Simulation summary

At the r²SCAN with spin–orbit coupling level, hole carriers in cubic CaSc₂O₄ in Fd3̄m shows a thermopower at 600 K for a doping level of 1e+18 cm⁻³ of 823 μV/K, a thermopower at 600 K for a doping level of 1e+19 cm⁻³ of 625 μV/K, a thermopower at 600 K for a doping level of 1e+20 cm⁻³ of 426 μV/K and a thermopower at 600 K for a doping level of 1e+21 cm⁻³ of 230 μV/K.
At the PET-OMat-S (machine-learned potential) level, trigonal SrAg₂S₂ in P3̄m1 shows a lowest zone-center optical phonon frequency (negative if imaginary) of 58.52 1/cm.
According to r²SCAN+rVV10, tetragonal AgInSnSe₄ in I4̄ has a shear modulus of elasticity of 15.3 GPa, a Young's modulus E of 39.8 GPa, a Poisson coefficient of 0.30, a density of 5.61 g/cm³, a bulk modulus of 32.8 GPa and a universal elastic anisotropy index of 1.2.
At the r2SCAN meta-GGA level, tetragonal La₂Cu₃Ga₅ in P4̄m2 shows a resistivity × MFP, worst axis of 17.4 ×10⁻¹⁶ Ω m².